DFT results

a crystalline Nb3Ru gate on a-HfO2 was studied in r²SCAN (remark: a learned potential made the glass), where its work function of the parted electrode equals 4.391 eV and its unrelaxed work of separation equals 3.001 J/m².